DFT results

formula  symmetry  theory  result
monoclinic LiYBr₄  P2/m, no. 10  r2SCAN+rVV10  hole effective mass along a direction 10° from [101] 0.72 m₀; hole effective mass along a direction 8° from [101̄] 2.7 m₀; m*_h,b 25 m₀
triclinic Li₂Ca₂P₆O₁₈·8H₂O  P1̄, no. 2  r²SCAN  C11 83.5 GPa; C12 19.6 GPa; C13 26.6 GPa; C22 59.6 GPa; C23 27.3 GPa; C33 79.7 GPa
hcp Pt  P6₃/mmc, no. 194  r²SCAN  platinum 5d density of states at the Fermi energy per eV per platinum atom 1.49
orthorhombic Sc₂Ni₃Rh₃  Pmmm, no. 47  r²SCAN  shear modulus 71.4 GPa; modulus of elasticity in tension 188 GPa; Poisson ratio 0.32; density 8.68 g cm⁻³; K 174 GPa; elastic anisotropy (universal index) 1.2